DFT results

When Cr2Co5Ni4 (C2/m) is calculated with DFT-r2SCAN, the convex hull distance ΔE_hull is 126 meV/atom, the cohesive energy Ec is 4.37 eV per atom, the electronic density of states at the Fermi level N(EF) is 0.88 per eV per atom, the Sommerfeld constant without mass enhancement is 22.7 mJ/(mol K²) and the mass density is 8.60 g/cm^3.

When monoclinic Mn₆Fe₂Co (P2₁/m) is calculated with DFT-r2SCAN, the convex hull distance ΔE_hull is 132 meV/atom, the cohesive energy Ec is 3.66 eV per atom, the electronic density of states at the Fermi level N(EF) is 0.50 per eV per atom, the Sommerfeld constant without mass enhancement is 10.62 mJ/(mol K²) and the mass density is 7.09 g/cm^3.

When tetragonal Y₂RuF₂ (100) (I4/mmm) (3.5 Å thick film) is calculated with PBEsol+DMFT, the Sommerfeld coefficient γ is 3.370 mJ/(mol K²).

When tetragonal SrPtAl₆ (P4/mmm) is calculated with DFT-r2SCAN, the convex hull distance ΔE_hull is 0.0 meV/atom, the cohesive energy Ec is 4.17 eV per atom, the electronic density of states at the Fermi level N(EF) is 0.27 per eV per atom, the Sommerfeld constant without mass enhancement is 5.12 mJ/(mol K²), the mass density is 4.62 g/cm^3 and the E_form (SOC) is -0.538 eV per atom.

When hexagonal LuTaP₂ (P6₃/mmc) is calculated with r2SCAN, harmonic, at constant volume, the molar heat capacity at constant volume at 298 K (harmonic, r²SCAN) is 89.2 J/(mol K).

We ran DFT-r2SCAN on hexagonal Ni₅Ge₂ (P6₃cm) and found that its convex hull distance ΔE_hull is 15 meV/atom, its cohesive energy Ec is 4.67 eV per atom, its electronic density of states at the Fermi level N(EF) is 0.59 per eV per atom, its Sommerfeld constant without mass enhancement is 9.80 mJ/(mol K²) and its mass density is 9.06 g/cm^3.

When C8H24Br3N4O4Pd (C2) is calculated with r2SCAN+rVV10, the convex hull distance ΔE_hull is 160 meV/atom, the cohesive energy Ec is 3.99 eV per atom, the electronic density of states at the Fermi level N(EF) is 0.009 per eV per atom, the Sommerfeld constant without mass enhancement is 0.9 mJ/(mol K²) and the mass density is 2.37 g/cm^3.

We ran DFT-r2SCAN on tetragonal NbIn₂ (P4/mmm) and found that its convex hull distance ΔE_hull is 37 meV/atom, its cohesive energy Ec is 3.84 eV per atom, its electronic density of states at the Fermi level N(EF) is 0.33 per eV per atom, its Sommerfeld constant without mass enhancement is 2.34 mJ/(mol K²) and its mass density is 8.26 g/cm^3.

We ran r2SCAN+rVV10 on amorphous As39Se42S19 (remark: a learned potential made the glass) and found that its vibrational entropy at room temperature is 4.75 k_B per atom and its zero-point energy (ZPE) is 29.6 meV/atom.

We ran DFT-r2SCAN on triclinic Ce₄C₄Br₃ (P-1) and found that its convex hull distance ΔE_hull is 12 meV/atom, its cohesive energy Ec is 5.73 eV per atom, its electronic density of states at the Fermi level N(EF) is 0.28 per eV per atom, its Sommerfeld constant without mass enhancement is 7.3 mJ/(mol K²) and its mass density is 5.51 g/cm^3.

When monoclinic SrMg₁₁Pt (C2/m) is calculated with DFT-r2SCAN, the convex hull distance ΔE_hull is 35 meV/atom, the cohesive energy Ec is 2.22 eV per atom, the electronic density of states at the Fermi level N(EF) is 0.54 per eV per atom, the Sommerfeld constant without mass enhancement is 16.5 mJ/(mol K²), the mass density is 3.05 g/cm^3 and the E_form (SOC) is -0.187 eV per atom.

When rhombohedral Ti₄Ni₃Zn (R-3m) is calculated with DFT-r2SCAN, the convex hull distance ΔE_hull is 66 meV/atom, the cohesive energy Ec is 4.57 eV per atom, the electronic density of states at the Fermi level N(EF) is 0.89 per eV per atom, the Sommerfeld constant without mass enhancement is 16.88 mJ/(mol K²) and the mass density is 6.48 g/cm^3.

We ran PBEsol+DMFT on orthorhombic RhPtAl₂ (Pmmm) and found that its Sommerfeld coefficient γ is 2.648 mJ/(mol K²).

When tetragonal Cu₂InAlTe₄ (I-4) is calculated with r2SCAN+rVV10, the vibrational entropy at 50 K is 53.6 J/(mol K), the vibrational entropy at 100 K is 132.8 J/(mol K), the vibrational entropy at 200 K is 246.4 J/(mol K), the vibrational entropy at 298 K is 320.8 J/(mol K), the vibrational entropy at 600 K is 456.8 J/(mol K) and the vibrational entropy at 1000 K is 557.6 J/(mol K).

When tetragonal Cu₂PSe₄ (I-42m) is calculated with DFT-r2SCAN, the convex hull distance ΔE_hull is 0.0 meV/atom, the cohesive energy Ec is 3.22 eV per atom, the electronic density of states at the Fermi level N(EF) is 0.97 per eV per atom, the Sommerfeld constant without mass enhancement is 16.03 mJ/(mol K²) and the mass density is 4.99 g/cm^3.

We ran DFT-r2SCAN on tetragonal Zr₄RhPt (I422) and found that its convex hull distance ΔE_hull is 0.0 meV/atom, its cohesive energy Ec is 6.36 eV per atom, its electronic density of states at the Fermi level N(EF) is 1.26 per eV per atom, its Sommerfeld constant without mass enhancement is 17.82 mJ/(mol K²), its mass density is 9.15 g/cm^3 and its E_form (SOC) is -0.716 eV per atom.

We ran r2SCAN, harmonic on orthorhombic Ti₃Mn (Immm) and found that its edge wavenumber ratio ν_high/ν_low for the first gap in the r2SCAN lattice vibration spectrum (1 in the absence of a gap) is 1, its zero-point energy (r2SCAN) is 38.9 meV/atom and its DFT (r2SCAN) vibrational entropy at T = 298 K is 108.4 J/(mol K).

We ran PBEsol+DMFT on tetragonal CoCu₈ (110) (I4/mmm) (10.6 Å thick film) and found that its Sommerfeld coefficient γ is 31.077 mJ/(mol K²).

We ran PBEsol+DMFT on hexagonal Ta₂RuFe₃ (10-10) (P6₃/mmc) (8.2 Å thick film) and found that its Sommerfeld coefficient γ is 80.40 mJ/(mol K²).

We ran PET-OMAD-S (machine-learned potential) on rhombohedral YAl₃ (R-3m) and found that its orientation-averaged linear thermal expansion coefficient αL(300 K) is 11.53 ×10⁻⁶ K⁻¹, its Grüneisen coefficient at a temperature of 300 K is 1.369, its isobaric heat capacity Cp at room temperature is 92.64 J/(mol K) and its entropy at 298.15 K is 109.12 J/(mol K).

We ran PBEsol+DMFT on monoclinic FeCoSb₄ (110) (P2/m) (11.2 Å thick film) and found that its Sommerfeld coefficient γ is 20.490 mJ/(mol K²).

When tetragonal Sr₂CaGeN (P4/mmm) is calculated with r2SCAN+rVV10, the convex hull distance ΔE_hull is 64 meV/atom, the cohesive energy Ec is 3.75 eV per atom, the electronic density of states at the Fermi level N(EF) is 0.60 per eV per atom, the Sommerfeld constant without mass enhancement is 7.10 mJ/(mol K²) and the mass density is 3.97 g/cm^3.

When Cr2GeC MAX phase (P63/mmc) (double counting: fixed, bands: r2scan, kelvin: 600) is calculated with r2SCAN+DMFT at 600 K with a fixed double counting, paramagnetic, the gap in the paramagnetic DMFT spectral function is 0.0 eV, the DMFT mass enhancement is 1.42, the electronic specific heat coefficient γ per formula unit from dynamical mean-field theory is 10.7 mJ/(mol K²), the largest dynamically screened local magnetic moment along a single axis in the paramagnetic phase (DMFT) is 0.38 μ_B and the largest equal-time local moment ⟨m_z²⟩^(1/2) from dynamical mean-field theory (DMFT) is 1.95 μ_B. In the lab, Cr2GeC (Cr2AlC type, P63/mmc) shows a band gap of 0 eV (a metal, no gap) and a Sommerfeld coefficient of 25 mJ/(mol K²) (specific heat).

We ran PBEsol+DMFT on monoclinic VReSe₄ (Cm) (under 2 GPa) and found that its Sommerfeld coefficient γ is 5.232 mJ/(mol K²).

When hexagonal Ti₄In₃ (P6₃/m) is calculated with DFT-r2SCAN, the convex hull distance ΔE_hull is 87 meV/atom, the cohesive energy Ec is 3.87 eV per atom, the electronic density of states at the Fermi level N(EF) is 0.45 per eV per atom, the Sommerfeld constant without mass enhancement is 7.35 mJ/(mol K²) and the mass density is 6.61 g/cm^3.

We ran r2SCAN+rVV10 on rhombohedral Bi₅Ga₃Cl₁₂ (R-3c) and found that its isochoric heat capacity CV at T = 50 K is 240 J/(mol K), its isochoric heat capacity CV at T = 100 K is 356 J/(mol K), its isochoric heat capacity CV at T = 200 K is 442 J/(mol K), its isochoric heat capacity CV at T = 298 K is 470 J/(mol K), its isochoric heat capacity CV at T = 600 K is 490 J/(mol K) and its isochoric heat capacity CV at T = 1000 K is 496 J/(mol K).

We ran DFT-r2SCAN on orthorhombic Y₈MgNi₂Al (Imm2) and found that its convex hull distance ΔE_hull is 0.0 meV/atom, its cohesive energy Ec is 4.22 eV per atom, its electronic density of states at the Fermi level N(EF) is 0.91 per eV per atom, its Sommerfeld constant without mass enhancement is 25.9 mJ/(mol K²) and its mass density is 4.69 g/cm^3.

We ran DFT-r2SCAN on orthorhombic Ti₈FeGa₂ (Immm) and found that its convex hull distance ΔE_hull is 56 meV/atom, its cohesive energy Ec is 4.58 eV per atom, its electronic density of states at the Fermi level N(EF) is 0.61 per eV per atom, its Sommerfeld constant without mass enhancement is 15.9 mJ/(mol K²) and its mass density is 5.44 g/cm^3.

When tetragonal Y₄RuRh₂ (I4/mmm) is calculated with DFT-r2SCAN, the convex hull distance ΔE_hull is 70 meV/atom, the cohesive energy Ec is 5.39 eV per atom, the electronic density of states at the Fermi level N(EF) is 0.53 per eV per atom, the Sommerfeld constant without mass enhancement is 8.68 mJ/(mol K²) and the mass density is 6.98 g/cm^3.

We ran DFT-r2SCAN on hexagonal La₅Si₃O (P6₃/mcm) and found that its convex hull distance ΔE_hull is 25 meV/atom, its cohesive energy Ec is 5.31 eV per atom, its electronic density of states at the Fermi level N(EF) is 0.51 per eV per atom, its Sommerfeld constant without mass enhancement is 10.89 mJ/(mol K²) and its mass density is 5.66 g/cm^3.

When monoclinic Sn₆TeSe₃S₂ (C2/m) is calculated with r2SCAN+rVV10, the convex hull distance ΔE_hull is 65 meV/atom, the cohesive energy Ec is 3.53 eV per atom, the electronic density of states at the Fermi level N(EF) is 0.04 per eV per atom, the Sommerfeld constant without mass enhancement is 1.1 mJ/(mol K²), the mass density is 5.81 g/cm^3 and the E_form (SOC) is -0.385 eV per atom.

We ran DFT-r2SCAN on monoclinic Ba₂Ru₂Si₂C (C2/m) and found that its convex hull distance ΔE_hull is 58 meV/atom, its cohesive energy Ec is 5.30 eV per atom, its electronic density of states at the Fermi level N(EF) is 0.32 per eV per atom, its Sommerfeld constant without mass enhancement is 5.32 mJ/(mol K²) and its mass density is 5.76 g/cm^3.